Computed values

DFT (PBEsol) run on MoTiCSi (space group R3m), under an applied pressure of 1.5 GPa finished: atomic volume = 13 Å³/atom